Computed values

- RbBi2(SeO3)F5 [P2_1/c]: r2SCAN energy above hull 0.0 meV/atom, cohesive energy 3.83 eV/atom, density 6.40 g/cm³, formation energy with spin-orbit coupling -2.003 eV/atom
- Rb2SnBrCl5 [I4mm]: r²SCAN+rVV10 energy above hull 4 meV/atom, cohesive energy 3.22 eV/atom, density 3.50 g/cm³, formation energy with spin-orbit coupling -1.755 eV/atom
- MnOs2O8 [P-1]: r²SCAN+rVV10 energy above hull 147 meV/atom, cohesive energy 5.16 eV/atom, density 6.72 g/cm³, formation energy with spin-orbit coupling -1.207 eV/atom
- Ra3SrS4 [Cmmm]: r²SCAN+rVV10 energy above hull 33 meV/atom, cohesive energy 4.72 eV/atom, density 5.52 g/cm³, formation energy with spin-orbit coupling -2.307 eV/atom
- KCoTeO6 [P312]: r²SCAN+U energy above hull 103 meV/atom, density 4.06 g/cm³, formation energy with spin-orbit coupling -1.121 eV/atom
- BaCuMgF7 [P2_1/c]: r2SCAN energy above hull 0.0 meV/atom, cohesive energy 4.50 eV/atom, density 4.69 g/cm³
- NbICl3 [Immm]: r²SCAN+rVV10 energy above hull 14 meV/atom, cohesive energy 3.79 eV/atom, density 3.83 g/cm³, formation energy with spin-orbit coupling -1.354 eV/atom
- FeNiRh4Al2 [P4/mmm]: r2SCAN energy above hull 0.0 meV/atom, cohesive energy 5.44 eV/atom, density 9.20 g/cm³
- Sr2GdCu2GaO7 [Ima2]: r²SCAN+U energy above hull 0.0 meV/atom, density 6.26 g/cm³
- Cs6Au3H2Cl [C2/m]: r²SCAN+rVV10 energy above hull 75 meV/atom, cohesive energy 2.42 eV/atom, density 4.93 g/cm³, formation energy with spin-orbit coupling -0.544 eV/atom
- BaCo(SeO4)2 [R-3]: r²SCAN+U energy above hull 23 meV/atom, density 4.85 g/cm³